DFT results

Ca1 Co1 Si1 in #129, (100) facet, 9.7 Å film | DFT-HSE06 | calculated band gap 0.00 eV